First-principles data

According to r²SCAN+rVV10, Ga2GeAs2 [R3m] has a net magnetic moment μ of 0.0 μB/atom.

According to r²SCAN with HSE06 band edges, Mo on Er's site in ErMoO4Cl [C2/m] has a number of unpaired spins in the +3 charge state (4f electrons not counted) of 0.00, a number of unpaired spins in the +2 charge state (4f electrons not counted) of 1, a number of unpaired spins in the +1 charge state (4f electrons not counted) of 2 and a number of unpaired spins in the 0 charge state (4f electrons not counted) of 3.